* K<sub>2</sub>BaNpTe<sub>4</sub> [P2/m]: r²SCAN+rVV10 separation of the two highest valence bands in the VBM spin channel 0.13 eV
* Rb<sub>2</sub>SiTe<sub>3</sub> [C2/m]: HSE06 calculated minimum direct energy gap 1.70 eV, calculated band gap in the presence of spin-orbit coupling 1.54 eV, calculated direct band gap with SOC 1.64 eV
* GaP0.875Sb0.125/AlAs0.875P0.125 on GaAs(001): HSE06 with spin–orbit coupling CBO (AlAs<sub>0.875</sub>P<sub>0.125</sub> relative to GaP<sub>0.875</sub>Sb<sub>0.125</sub>) -0.0886 eV, VBO (GaP<sub>0.875</sub>Sb<sub>0.125</sub> relative to AlAs<sub>0.875</sub>P<sub>0.125</sub>) 0.560 eV, calculated bandgap of GaP<sub>0.875</sub>Sb<sub>0.125</sub> 1.50 eV, calculated bandgap of AlAs<sub>0.875</sub>P<sub>0.125</sub> 1.97 eV
* Hf<sub>4</sub>Ru<sub>3</sub>Ir [I4/mmm]: r²SCAN unscreened plasma energy of the conduction electrons 4.45 eV, lowest bare plasma energy over all polarisations 3.92 eV, position of the lowest plasmon resonance 13.46 eV, solar energy absorption of an opaque layer 47 %, visible light transmittance of a 10 nm film 27 %, hyperbolic window width 0.00 eV